First-principles data

With PBEsol+DMFT at 600 K with a fixed double counting, we obtain for full-Heusler Co2MnSi a relative DMFT spectral weight of the magnetic ions at the poorer gap edge (taken as 0 for no gap or a gap set by a wide band) of 0.00 %.
Calculations on BaPd4Sn12 [Im-3] with r²SCAN+DMFT at 600 K with a fixed double counting yield a relative DMFT spectral weight of the magnetic ions at the poorer gap edge (taken as 0 for no gap or a gap set by a wide band) of 0.00 %.
Calculations on TiW [Cmmm] with r²SCAN+DMFT at 600 K with a fixed double counting yield a relative DMFT spectral weight of the magnetic ions at the poorer gap edge (taken as 0 for no gap or a gap set by a wide band) of 0.00 %.
Calculations on FeS (iron(II) sulfide) [P2/c] (double counting: fixed, bands: r2scan, kelvin: 600) with r²SCAN+DMFT at 600 K with a fixed double counting yield a relative DMFT spectral weight of the magnetic ions at the poorer gap edge (taken as 0 for no gap or a gap set by a wide band) of 0.00 %.
Calculations on FeAl (iron monoaluminide) [P4/mmm] (double counting: fixed, kelvin: 600) with r²SCAN+DMFT at 600 K with a fixed double counting yield a relative DMFT spectral weight of the magnetic ions at the poorer gap edge (taken as 0 for no gap or a gap set by a wide band) of 0.00 %.
With PBEsol+DMFT at 600 K with a fixed double counting, we obtain for Zr6MnRu3Zn2O2 [R-3m] (double counting: fixed, bands: pbesol, kelvin: 600) a relative DMFT spectral weight of the magnetic ions at the poorer gap edge (taken as 0 for no gap or a gap set by a wide band) of 0.00 %.
Calculations on LaFe2SiC [Cmcm] (double counting: fixed, bands: pbesol, kelvin: 600) with PBEsol+DMFT at 600 K with a fixed double counting yield a relative DMFT spectral weight of the magnetic ions at the poorer gap edge (taken as 0 for no gap or a gap set by a wide band) of 0.00 %.
Calculations on CoPd5Si2 [Pmc2_1] (double counting: fixed, bands: r2scan, kelvin: 600) with r²SCAN+DMFT at 600 K with a fixed double counting yield a relative DMFT spectral weight of the magnetic ions at the poorer gap edge (taken as 0 for no gap or a gap set by a wide band) of 0.00 %.
With r²SCAN+DMFT at 600 K with a fixed double counting, we obtain for Fe2Ru3Si [P-3m1] (double counting: fixed, bands: r2scan, kelvin: 600) a relative DMFT spectral weight of the magnetic ions at the poorer gap edge (taken as 0 for no gap or a gap set by a wide band) of 0.00 % and an average long-lived magnetic moment of the Fe atoms from DMFT of 2.48 μ_B.
Calculations on Sr3Fe2B4C4AsP [Aea2] (double counting: fixed, bands: pbesol, kelvin: 600) with PBEsol+DMFT at 600 K with a fixed double counting yield a relative DMFT spectral weight of the magnetic ions at the poorer gap edge (taken as 0 for no gap or a gap set by a wide band) of 0.00 %.
With PBEsol+DMFT at 600 K, we obtain for GdVO3 [Pnma] a relative DMFT spectral weight of the magnetic ions at the poorer gap edge (taken as 0 for no gap or a gap set by a wide band) of 85 %.
With r²SCAN+DMFT at 600 K with a fixed double counting, we obtain for YMnCoSi2 [I-4m2] (double counting: fixed, kelvin: 600) a relative DMFT spectral weight of the magnetic ions at the poorer gap edge (taken as 0 for no gap or a gap set by a wide band) of 0.00 %.
With PBEsol+DMFT at 600 K, we obtain for perovskite samarium nickelate [Pnma] (remark: 4f levels left out) a relative DMFT spectral weight of the magnetic ions at the poorer gap edge (taken as 0 for no gap or a gap set by a wide band) of 0.00 %.
With PBEsol+DMFT at 600 K with a fixed double counting, we obtain for Sc3Ni4Pd8In [I4/mmm] (double counting: fixed, kelvin: 600) a relative DMFT spectral weight of the magnetic ions at the poorer gap edge (taken as 0 for no gap or a gap set by a wide band) of 0.00 %.
With PBEsol+DMFT at 600 K with no U on the anions and a fixed double counting, we obtain for LiSr4CuNi2N4 [Cmmm] (double counting: fixed, bands: pbesol, kelvin: 600) a relative DMFT spectral weight of the magnetic ions at the poorer gap edge (taken as 0 for no gap or a gap set by a wide band) of 0.00 %.
Calculations on ordered HfNbMn3Ga0.5Al0.5 [P-3m1] with r²SCAN+DMFT at 600 K with a fixed double counting yield a relative DMFT spectral weight of the magnetic ions at the poorer gap edge (taken as 0 for no gap or a gap set by a wide band) of 0.00 %.
With r²SCAN+DMFT at 600 K with a fixed double counting, we obtain for full-Heusler Co2MnSb a relative DMFT spectral weight of the magnetic ions at the poorer gap edge (taken as 0 for no gap or a gap set by a wide band) of 0.00 %.
Calculations on ScNiP [Pnma] with PBEsol+DMFT at 600 K with a fixed double counting yield a relative DMFT spectral weight of the magnetic ions at the poorer gap edge (taken as 0 for no gap or a gap set by a wide band) of 0.00 %.
Calculations on Ru15O32 [Fmmm] (double counting: fixed, bands: pbesol, kelvin: 600) with PBEsol+DMFT at 600 K with a fixed double counting yield a relative DMFT spectral weight of the magnetic ions at the poorer gap edge (taken as 0 for no gap or a gap set by a wide band) of 0.00 %.
With r²SCAN+DMFT at 600 K with a fixed double counting, we obtain for V3CrGe4 [R3] (double counting: fixed, bands: r2scan, kelvin: 600) a relative DMFT spectral weight of the magnetic ions at the poorer gap edge (taken as 0 for no gap or a gap set by a wide band) of 0.00 %.
With r²SCAN+DMFT at 600 K, we obtain for RuO3 (ruthenium trioxide) [R-3c] (double counting: following, bands: r2scan, kelvin: 600) a relative DMFT spectral weight of the magnetic ions at the poorer gap edge (taken as 0 for no gap or a gap set by a wide band) of 0.00 %.
Calculations on VSe [R-3m] (double counting: following, bands: r2scan, kelvin: 600) with r²SCAN+DMFT at 600 K yield a relative DMFT spectral weight of the magnetic ions at the poorer gap edge (taken as 0 for no gap or a gap set by a wide band) of 87 %.
With PBEsol+DMFT at 600 K with a fixed double counting, we obtain for ordered Zr0.5Ti0.5B2 [P6/mmm] a relative DMFT spectral weight of the magnetic ions at the poorer gap edge (taken as 0 for no gap or a gap set by a wide band) of 0.00 %.
With r²SCAN+DMFT at 600 K with a fixed double counting, we obtain for Mn2Ga5 [P4/mbm] a relative DMFT spectral weight of the magnetic ions at the poorer gap edge (taken as 0 for no gap or a gap set by a wide band) of 0.00 %.
Calculations on SnMo6Se8 [R-3] with PBEsol+DMFT at 600 K with a fixed double counting yield a relative DMFT spectral weight of the magnetic ions at the poorer gap edge (taken as 0 for no gap or a gap set by a wide band) of 0.00 %.
With r²SCAN+DMFT at 600 K with a fixed double counting, we obtain for CaCrSi [P4/nmm] (double counting: fixed, bands: r2scan, kelvin: 600) a relative DMFT spectral weight of the magnetic ions at the poorer gap edge (taken as 0 for no gap or a gap set by a wide band) of 0.00 %.
Calculations on Nd3Tb3CrBiTe [P-6] (double counting: fixed, bands: r2scan, kelvin: 600) with r²SCAN+DMFT at 600 K with a fixed double counting (remark: 4f levels left out) yield a relative DMFT spectral weight of the magnetic ions at the poorer gap edge (taken as 0 for no gap or a gap set by a wide band) of 0.00 %.
Calculations on Mg3HfNi8 [R3m] with PBEsol+DMFT at 600 K with a fixed double counting yield a relative DMFT spectral weight of the magnetic ions at the poorer gap edge (taken as 0 for no gap or a gap set by a wide band) of 0.00 %.
Calculations on Nb3Mn3ZnGeSi [P-6] (double counting: fixed, bands: r2scan, kelvin: 600) with r²SCAN+DMFT at 600 K with a fixed double counting yield a relative DMFT spectral weight of the magnetic ions at the poorer gap edge (taken as 0 for no gap or a gap set by a wide band) of 0.00 %.
With r²SCAN+DMFT at 600 K, we obtain for V2B2O5 [Pna2_1] a relative DMFT spectral weight of the magnetic ions at the poorer gap edge (taken as 0 for no gap or a gap set by a wide band) of 91 %.
Calculations on ZrCrGe [Pnma] (double counting: fixed, bands: r2scan, kelvin: 600) with r²SCAN+DMFT at 600 K with a fixed double counting yield a relative DMFT spectral weight of the magnetic ions at the poorer gap edge (taken as 0 for no gap or a gap set by a wide band) of 0.00 %.
Calculations on CrNb12O9 [I4mm] (double counting: following, bands: pbesol, kelvin: 600) with PBEsol+DMFT at 600 K yield a relative DMFT spectral weight of the magnetic ions at the poorer gap edge (taken as 0 for no gap or a gap set by a wide band) of 0.00 %.